First-principles data

Crystal & Space group & Case & Method & Remark & Surface energy [J/m^2] \\
\hline
FeNaO2 & R3 & (01-12) face & DFT-r2SCAN & may be polar & 0.9 \\
Y3Si4 & Cmcm & (112) face & r2SCAN+rVV10 & - & 1.3 \\
HgCu3S8 & C2/m & (010) face & r2SCAN+rVV10 & - & 0.6 \\
Zn2Cd2TeS3 & C2 & (11-1) face & r2SCAN+rVV10 & - & 0.5 \\
InHfPd2 & Fm-3m & (331) face & DFT (LDA) & - & 1.8 \\
γ-Er2Si2O7 & - & (001) face & DFT-r2SCAN & - & 1.5 \\
HfTaOs2 & Fm-3m & (331) surface & r2SCAN+rVV10 & - & 2.8 \\
Cr4TcMn5H10 & P4/mmm & (001) surface & DFT-r2SCAN & - & 1.9 \\
UCs2Br6 & Fm-3m & (111) face, 6.4 Å thick film & DFT-r2SCAN & doubtful: it includes the strain energy of another functional's geometry & 0.1 \\
V16PbAg8Ca3O48 & P422 & (101) face & DFT-r2SCAN & - & 0.6 \\
hibonite (Al12CaO19) & - & (10-10) face, terminated by Ca (out of CaAl6O2), with O, half a layer of O, Al6O2 (out of CaAl6O2) and 2 O beneath & DFT-r2SCAN & - & 2.1 \\
Bi5MgLa3 & P63/mcm & (11-20) face & r2SCAN+rVV10 & - & 0.7 \\
AgTlGeTe3 & P4/mcc & (110) face & DFT-r2SCAN & - & 0.2 \\
Al4PAs3 & P3m1 & (11-20) surface, 9.9 Å film & DFT (LDA) & doubtful: it includes the strain energy of another functional's geometry & 0.9 \\
WLa6O12 & R-3 & (21-34) face, terminated by 2 O, with La6WO8 beneath & DFT-r2SCAN & - & 0.9 \\
Bi3SrBa2Cs3 & Amm2 & (131) face & r2SCAN+rVV10 & may be polar & 0.4 \\